Within r2SCAN+rVV10 shifted to the HSE06 gap, SrLaAgS3 [#62] is found to have a RI at 589 nm (along a) of 2.52, an index of refraction along b at a wavelength of 589 nm of 2.57 and a refractive index along the c axis at 589 nm of 2.56.
YPdAs [#62] was studied in r2SCAN (remark: may be too low, without LO-TO splitting), where its highest phonon frequency ω_max equals 228 cm^-1.